Al3As2Ga3P4 [#156] / PBEsol / electron effective mass m*: 0.35 m_e
F6RhTl2 [#225] / r2SCAN / DOS near E_F (about ±0.2 eV): 0.721 states/eV per atom / spin polarization around the Fermi energy: -98.92 % / largest on-site spin moment: 0.526 μB